Simulation summary

At the DFT (r2SCAN) level, Zr4CuP (P4/mcc) shows a Drude plasma frequency in the a direction of 2.6 eV and a plasma frequency ω$_{p}$ along c of 3.8 eV. At the DFT (r2SCAN) level, Mo9 Ti1 V2 (Immm) shows a calculated E$_{g}$ of 0.0 eV.